DFT results

[DFT-r2SCAN] rhombohedral CaZrO3 (calcium zirconium trioxide) in R-3: ν of the strongest IR band = 296 1/cm, integrated molar absorption coefficient of the strongest IR band = 1788 km/mol, total infrared intensity = 4783 km/mol, highest LO frequency of the IR-active modes = 695 1/cm
[r2SCAN+rVV10 and PBEsol+U] monoclinic S3V in P21/m: ν of the strongest IR band = 374 1/cm, integrated molar absorption coefficient of the strongest IR band = 94.2 km/mol, total infrared intensity = 287 km/mol, highest LO frequency of the IR-active modes = 601 1/cm
[DFT-r2SCAN] rhombohedral NaOCN (sodium cyanate) in R3m: ν of the strongest IR band = 2270 1/cm, integrated molar absorption coefficient of the strongest IR band = 951 km/mol, total infrared intensity = 1343 km/mol, highest LO frequency of the IR-active modes = 2342 1/cm
[r2SCAN+rVV10 and r2SCAN] orthorhombic BiPS4 (bismuth tetrathiophosphate) in Ibca: ν of the strongest IR band = 547 1/cm, integrated molar absorption coefficient of the strongest IR band = 372 km/mol, total infrared intensity = 3050 km/mol, highest LO frequency of the IR-active modes = 579 1/cm
[DFT-r2SCAN] rhombohedral B2CaO6Ti in R-3: ν of the strongest IR band = 1207 1/cm, integrated molar absorption coefficient of the strongest IR band = 7139 km/mol, total infrared intensity = 13462 km/mol, highest LO frequency of the IR-active modes = 1398 1/cm
[r2SCAN+rVV10 and r2SCAN] monoclinic InTeCl (indium telluride chloride) in P21/c: ν of the strongest IR band = 303 1/cm, integrated molar absorption coefficient of the strongest IR band = 59.0 km/mol, total infrared intensity = 477 km/mol, highest LO frequency of the IR-active modes = 317 1/cm
[r2SCAN and HSE06] hexagonal Ca5O13V3 in P63/m: ν of the strongest IR band = 816 1/cm, integrated molar absorption coefficient of the strongest IR band = 5317 km/mol, total infrared intensity = 14111 km/mol, highest LO frequency of the IR-active modes = 938 1/cm
[DFT-r2SCAN] cubic Sn(SeO3)2 (stannic selenite) in Pa-3: ν of the strongest IR band = 726 1/cm, integrated molar absorption coefficient of the strongest IR band = 3562 km/mol, total infrared intensity = 5848 km/mol, highest LO frequency of the IR-active modes = 867 1/cm
[DFT-r2SCAN] CaGe(SO4)3 in R3c: ν of the strongest IR band = 922 1/cm, integrated molar absorption coefficient of the strongest IR band = 2375 km/mol, total infrared intensity = 12713 km/mol, highest LO frequency of the IR-active modes = 1354 1/cm
[DFT-r2SCAN] monoclinic BaCaO3Pd in C2/m: ν of the strongest IR band = 624 1/cm, integrated molar absorption coefficient of the strongest IR band = 1205 km/mol, total infrared intensity = 4297 km/mol, highest LO frequency of the IR-active modes = 710 1/cm
[r2SCAN+U and HSE06] monoclinic CoO5SrTe in C2/c: ν of the strongest IR band = 278 1/cm, integrated molar absorption coefficient of the strongest IR band = 864 km/mol, total infrared intensity = 5293 km/mol, highest LO frequency of the IR-active modes = 780 1/cm
[DFT-r2SCAN] orthorhombic As3Ga5S3 in Pmm2: ν of the strongest IR band = 411 1/cm, integrated molar absorption coefficient of the strongest IR band = 536 km/mol, total infrared intensity = 3192 km/mol, highest LO frequency of the IR-active modes = 432 1/cm
[DFT-r2SCAN] K2Pt(CN)6 in P-31m: ν of the strongest IR band = 2245 1/cm, integrated molar absorption coefficient of the strongest IR band = 211 km/mol, total infrared intensity = 1057 km/mol, highest LO frequency of the IR-active modes = 2247 1/cm
[r2SCAN+U and HSE06] trigonal O9Sc4V2 in P-3c1: ν of the strongest IR band = 429 1/cm, integrated molar absorption coefficient of the strongest IR band = 3381 km/mol, total infrared intensity = 17721 km/mol, highest LO frequency of the IR-active modes = 746 1/cm
[r2SCAN+U and HSE06] triclinic CaCr2O8P2 in P-1: ν of the strongest IR band = 1009 1/cm, integrated molar absorption coefficient of the strongest IR band = 972 km/mol, total infrared intensity = 8802 km/mol, highest LO frequency of the IR-active modes = 1199 1/cm
[r2SCAN+U and HSE06] monoclinic Ba2MnO3 in C2/c: ν of the strongest IR band = 393 1/cm, integrated molar absorption coefficient of the strongest IR band = 533 km/mol, total infrared intensity = 3686 km/mol, highest LO frequency of the IR-active modes = 612 1/cm
[r2SCAN+U and HSE06] tetragonal BiCrO6Ti in P42nm: ν of the strongest IR band = 430 1/cm, integrated molar absorption coefficient of the strongest IR band = 2641 km/mol, total infrared intensity = 11743 km/mol, highest LO frequency of the IR-active modes = 731 1/cm
[r2SCAN+rVV10 and r2SCAN] hexagonal PbTe (lead monotelluride) in P63/mmc: ν of the strongest IR band = 2 1/cm, integrated molar absorption coefficient of the strongest IR band = 429 km/mol, total infrared intensity = 818 km/mol, highest LO frequency of the IR-active modes = 122 1/cm; vs measured: PbTe (Fm-3m): zone-centre LO phonon = 114 cm⁻¹ (temperature-independent, neutron scattering and tunneling)
[DFT-r2SCAN] Sn5O(PO4)6 in R-3: ν of the strongest IR band = 947 1/cm, integrated molar absorption coefficient of the strongest IR band = 6168 km/mol, total infrared intensity = 27243 km/mol, highest LO frequency of the IR-active modes = 1245 1/cm
[r2SCAN+U and HSE06] BaCo2V2O8 in I41/acd: ν of the strongest IR band = 759 1/cm, integrated molar absorption coefficient of the strongest IR band = 4067 km/mol, total infrared intensity = 10332 km/mol, highest LO frequency of the IR-active modes = 904 1/cm
[DFT-r2SCAN] BaSO4 in Pnma: ν of the strongest IR band = 1055 1/cm, integrated molar absorption coefficient of the strongest IR band = 852 km/mol, total infrared intensity = 3292 km/mol, highest LO frequency of the IR-active modes = 1236 1/cm
[r2SCAN+rVV10 and r2SCAN] orthorhombic AuRbTe in Pmma: ν of the strongest IR band = 161 1/cm, integrated molar absorption coefficient of the strongest IR band = 38.4 km/mol, total infrared intensity = 136 km/mol, highest LO frequency of the IR-active modes = 207 1/cm
[r2SCAN+rVV10 and r2SCAN] orthorhombic Ag2BaHfSe4 in I222: ν of the strongest IR band = 235 1/cm, integrated molar absorption coefficient of the strongest IR band = 208 km/mol, total infrared intensity = 1116 km/mol, highest LO frequency of the IR-active modes = 251 1/cm
[r2SCAN+rVV10 and r2SCAN] monoclinic ReO3F (rhenium trioxyfluoride) in P2/c: ν of the strongest IR band = 600 1/cm, integrated molar absorption coefficient of the strongest IR band = 606 km/mol, total infrared intensity = 2275 km/mol, highest LO frequency of the IR-active modes = 1065 1/cm
[r2SCAN+rVV10 and r2SCAN] ZnGaAlTe3Se in P1: ν of the strongest IR band = 303 1/cm, integrated molar absorption coefficient of the strongest IR band = 278 km/mol, total infrared intensity = 1534 km/mol, highest LO frequency of the IR-active modes = 356 1/cm
[DFT-r2SCAN] orthorhombic F4KPr in Pnma: ν of the strongest IR band = 214 1/cm, integrated molar absorption coefficient of the strongest IR band = 295 km/mol, total infrared intensity = 1377 km/mol, highest LO frequency of the IR-active modes = 428 1/cm
[r2SCAN and HSE06] cubic Ba2O6RhZn in Fm-3m: ν of the strongest IR band = 543 1/cm, integrated molar absorption coefficient of the strongest IR band = 5109 km/mol, total infrared intensity = 11912 km/mol, highest LO frequency of the IR-active modes = 661 1/cm
[DFT-r2SCAN] cubic S4Y2Zn in Fd-3m: ν of the strongest IR band = 200 1/cm, integrated molar absorption coefficient of the strongest IR band = 1602 km/mol, total infrared intensity = 3551 km/mol, highest LO frequency of the IR-active modes = 345 1/cm
[r2SCAN+U and HSE06] brownmillerite Fe2O5Sr2 in Pbcm: ν of the strongest IR band = 303 1/cm, integrated molar absorption coefficient of the strongest IR band = 808 km/mol, total infrared intensity = 7737 km/mol, highest LO frequency of the IR-active modes = 715 1/cm
[DFT-r2SCAN] rhombohedral ThNF (thorium nitride fluoride) in R-3m: ν of the strongest IR band = 405 1/cm, integrated molar absorption coefficient of the strongest IR band = 1808 km/mol, total infrared intensity = 3184 km/mol, highest LO frequency of the IR-active modes = 629 1/cm
[r2SCAN+rVV10 and r2SCAN] monoclinic Br6In2Th in C2/c: ν of the strongest IR band = 154 1/cm, integrated molar absorption coefficient of the strongest IR band = 262 km/mol, total infrared intensity = 1320 km/mol, highest LO frequency of the IR-active modes = 192 1/cm
[r2SCAN+rVV10 and r2SCAN] hexagonal RbMgCl3 (rubidium magnesium trichloride) in P63/mmc: ν of the strongest IR band = 294 1/cm, integrated molar absorption coefficient of the strongest IR band = 450 km/mol, total infrared intensity = 953 km/mol, highest LO frequency of the IR-active modes = 355 1/cm